tin selenide SnSe in Immm | r2SCAN | net moment 0.00 μB/formula unit
O14 Sr6 in C2/m | r2SCAN | magnetic moment per formula unit 0.00 μB
As1 O5 Th3 in C2/m | r2SCAN+rVV10 | magnetic moment per formula unit 0.00 μB
Ti2SiN4 in Pbam | r2SCAN | net magnetic moment 0.00 μB/formula unit
L21 Fe2TiSi | r2SCAN+rVV10 | total magnetic moment per formula unit 0.00 μB
Ti-Mo-Al compound Ti9Mo3Al4 in P4/mmm | r2SCAN | net magnetic moment 0.00 μB per formula unit
Ba-Hg compound BaHg2 in P6/mmm | r2SCAN | magnetic moment 0.00 μB/formula unit
ilmenite LiNbO3 | r2SCAN | total spin moment per formula unit 0.00 μB
S5 Sc7 Si1 in Cmcm | r2SCAN | net magnetic moment per formula unit 0.00 μB
U-Rh-Al compound URhAl in P-62m | r2SCAN (remark: other calculations of this phase find no net moment) | net magnetic moment 2.24 μB per formula unit
O4 Si1 Zr1 in Ia-3d | PBEsol | net moment 0.00 μB/formula unit
zinc-blende LiI | r2SCAN+rVV10 | net magnetic moment 0.00 μB per formula unit
lutetium manganese germanide LuMn2Ge2 in I4/mmm | PBEsol (remark: other calculations of this phase find no net moment) | net magnetic moment 3.80 μB/formula unit
mariinskite (BeCr2O4) | r2SCAN+U | total magnetic moment 0.00 μB per formula unit
CoNi2Ga4 in I4/mmm | r2SCAN | magnetic moment per formula unit 1.18 μB
Ba-Sr-Zn compound BaSr3Zn in C2/m | r2SCAN | net moment per formula unit 0.84 μB